When Ge5 Pb2 Si3 in Imm2 is calculated with LAK, the cell volume is 524.4 Å³ and the number of formula units Z is 2.